Within r2SCAN+rVV10, the FeNi3(111)/TaN(11-20) [P-6m2] interface is found to have a work of separation of 3.85 J/m^2, a d_min (film–substrate) of 1.94 Å and a V_CPD of 0.381 eV.

RbMn2PuI8 (P-3) was studied in r2SCAN+U, where its E_VBM − E_VBM(opposite spin) equals 0.24 eV and its E_CBM(opposite spin) − E_CBM equals 1.71 eV.

Within r2SCAN shifted to the HSE06 gap, Sr2Ir(OH)8 (P2_1/c) is found to have a static refractive index n(0) of 1.77, an electronic dielectric constant of 3.14, a real refractive index (589 nm) of 1.87, a long-wavelength birefringence of 0.035, a Δn at 589 nm of 0.147 and a photon energy hν at the 1 per micron onset of direct absorption of 2.16 eV.

Within r2SCAN meta-GGA, the (201) surface of V3Ni6Al (P21/m) is found to have a surface energy per unit area of 2.62 J/m^2.

Ti3Os (Immm) was studied in AM05 (remark: doubtful: it includes the strain energy of another functional's geometry), where its formation enthalpy equals -0.39 eV per atom.

ScZr6Rh2 (C2/m) was studied in r2SCAN meta-GGA, where its formation enthalpy equals -0.38 eV per atom.

K2LiScCl6 (I4/m) was studied in DFT (PBEsol) (remark: without LO-TO splitting), where its highest Γ-point phonon frequency equals 309 cm⁻¹.

Within r2SCAN meta-GGA, a bromine-on-carbon substitution in MAX-phase Mo2GaC (1-in-8 replacement) is found to have a substitution energy of 4.12 eV.

Within HSE06 hybrid DFT, Ge6SnSi3C6 (Pm) (biaxial ε_∥ = +2%, (001) plane) is found to have a cell volume per atom of 14.5 Å³/atom.

Ag2MgSiS3Se (Cm) was studied in MACE-MPA-0 (machine-learned potential), where its lowest ω_opt(Γ) (< 0 if imaginary) equals 44.53 cm⁻¹.

Ca4MgNb3N8 (R-3m) was studied in r2SCAN meta-GGA, where its unscreened Drude ħω_p equals 3.19 eV, its minimum unscreened plasma energy over polarizations equals 2.95 eV, its energy of the lowest plasmon mode equals 1.05 eV, its photon-energy span of the clear window above the plasmon equals 0.00 eV, its solar absorptance of an opaque sample equals 69 % and its VLT (10 nm film) equals 58 %.

A lead-on-vanadium substitution in ilmenite-type CuVO3 (R-3) (1-in-8 replacement) was studied in r2SCAN-L, where its net spin magnetization integrated over the cell equals 1 μB and its maximum site-projected spin moment equals 0.239 μB.

P63/mmc WB2(0001) on P-3m1 CaZn2As2(0001) was studied in r2SCAN+rVV10 (remark: this method failed a lab check: work of separation), where its work of separation equals 2.73 J/m^2.

lutetium orthoniobate (P4/nbm) was studied in MACE-MPA-0+D3(BJ) (machine-learned potential), where its cell volume per atom equals 11.7 Å³/atom.

Within r2SCAN meta-GGA, La2Co2Sn (Cmmm) is found to have a ρ × λ (worst axis) of 43.2 ×10⁻¹⁶ Ω m².

In2GaP3 (P-4m2) was studied in r2SCAN meta-GGA, where its a equals 4.059 Å, its c-axis length equals 17.36 Å, its theoretical density equals 4.555 g cm⁻³, its mean distance to the closest neighbouring atom equals 2.471 Å and its mean nearest-neighbour (NN) distance of phosphorus for a coordination number of 4 equals 2.494 Å.